DFT results

When PtCoTi6 in I4/mmm, #139 is calculated with r²SCAN, the unit cell volume (16 atoms) is 249.2 Å³.

When GaLiGe in P6_3mc, #186 is calculated with AM05, the unit cell volume (6 atoms) is 103.0 Å³.

When VY3O6 in R-3, #148 is calculated with r²SCAN+U, the volume of the unit cell (hexagonal axes, Z = 6) is 816.0 Å³.

We ran r²SCAN+rVV10 on MoBiSbSe5 in P1, #1 and found that its conventional cell volume is 2184 Å³ and its number of formula units Z is 10.

When TiHf in Cmmm, #65 is calculated with PBE, the volume of the unit cell is 79.76 Å³ and the number of formula units Z is 2.

We ran PET-OMat-S (machine-learned potential) on Al3Fe5 in Cmmm, #65 and found that its volume of the conventional unit cell is 185.8 Å³ and its number of atoms in the cell is 16.

We ran r²SCAN on PtPd2H2 in Immm, #71 and found that its cell volume V is 105.9 Å³ and its number of atoms in the cell is 10.

When Ni5Pd2Pt5 in C2/m is calculated with r²SCAN, the cell volume is 323.8 Å³ and the number of formula units Z is 2.

We ran MACE-MPA-0 (machine-learned potential) on Bi2YLaO4Se2 in Amm2, #38 and found that its conventional cell volume is 387.1 Å³ and its number of formula units Z is 2.

When Pd2NiNb3Ti6 in Cmmm, #65 is calculated with r²SCAN+rVV10, the volume of the conventional unit cell (Z = 2) is 381.4 Å³ and the volume per atom is 15.89 Å³.

We ran r²SCAN+rVV10 on Sc4BS3 in Cmmm, #65 and found that its conventional cell volume (16 atoms) is 272.3 Å³ and its volume per atom is 17.02 Å³.

We ran MACE-MPA-0 (machine-learned potential) on ZnCdO2 in P3m1, #156 and found that its conventional cell volume is 58.33 Å³ and its number of formula units Z is 1.